Computed values

Y2Rh5Sb3 [Cmc21]; DFT (r2SCAN); density of states at the Fermi energy 0.62 per eV per atom
TiPd7Cu4 [P-3m1]; DFT (r2SCAN); density of states at the Fermi energy 0.47 per eV per atom
Ca2Pd5Bi [I4mm]; DFT (r2SCAN); density of states at the Fermi energy 0.54 per eV per atom
MoPd3 [R-3m]; DFT (r2SCAN); density of states at the Fermi energy 1.17 per eV per atom
CePd2Ge [Pnma]; DFT (r2SCAN); density of states at the Fermi energy 0.64 per eV per atom
Sr2NiPtAl4 [Amm2]; DFT (r2SCAN); density of states at the Fermi energy 0.47 per eV per atom
Ca3Al11 [Immm]; DFT (r2SCAN); density of states at the Fermi energy 0.35 per eV per atom
SrLaPt8B2 [P6/mmm]; DFT (r2SCAN); density of states at the Fermi energy 0.28 per eV per atom